Task: estimate the r²SCAN result for GaSn3 [Cmcm].
Answer: electrons per atom (filled shells, Ga 4s) 1.3, band centre from the Fermi level (filled shells, Ga 4s) -5.61 eV, electrons per atom (filled shells, Ga 4p) 1.9, band centre from the Fermi level (filled shells, Ga 4p) -4.19 eV, electrons per atom (filled shells, Sn 5s) 1.6 and band centre from the Fermi level (filled shells, Sn 5s) -6.61 eV

Q: What does r²SCAN give for YNbSi [P4/nmm]?
A: The formation energy is -0.72 eV per atom.

Task: estimate the r²SCAN result for Ba₅Sr₂Au₄ [C2/m].
Answer: states at Fermi level with spin-orbit coupling 0.73 per eV per atom

Task: estimate the PBEsol result for W₅Pt [Cmmm].
Answer: lowest optical phonon at the zone centre (negative if imaginary) 44.65 cm⁻¹

Task: estimate the r²SCAN result for MgRuF₆ [R-3].
Answer: distance to the next valence band of its spin 0.71 eV

Task: estimate the r²SCAN result for Mg₄RhAg₃ [P4/mmm].
Answer: states at the Fermi level per eV per atom of its element (Rh 4d) 0.31 and states at the Fermi level per eV per atom of its element (Ag 4d) 0.025

Q: What does HSE06+D3 give for Al₂SbAs [I-42d] (temperature: 300)?
A: The lattice thermal conductivity in its best direction at 300 K by the Boltzmann equation in HSE06 is 44.11 W/(m K), the mean lattice thermal conductivity with one isotope of each element at 300 K by the Boltzmann equation in HSE06 is 43.50 W/(m K), the share of the heat-carrying phonons' scattering that is by four-phonon collisions at 300 K by the Boltzmann equation in HSE06 is 14.7 %, the free path beyond which half of the heat is carried at 300 K by the Boltzmann equation in HSE06 is 500.3 nm, the lattice thermal conductivity along a at 300 K by the Boltzmann equation in HSE06 is 44.11 W/(m K) and the lattice thermal conductivity along b at 300 K by the Boltzmann equation in HSE06 is 44.11 W/(m K).

Task: estimate the vdW-DF-C09 result for TiV₂Ir [F-43m].
Answer: volume 13.7 Å³ per atom